Simulation summary

According to HSE06 hybrid DFT, BiCrGeO₆ in P4₂nm has a calculated electronic band gap of 1.83 eV.

At the PBEsol+D3(BJ) level, Ag₂CdSiS₂Se₂ in C2 shows a calculated electronic band gap of 0.72 eV.

According to r2SCAN meta-GGA, intermetallic ScZrCoZn in P4mm has a calculated electronic band gap of 0.00 eV.

At the BEEF-vdW level, intermetallic BaZrAu₂Ga₂ in Amm2 shows a calculated electronic band gap of 0.00 eV.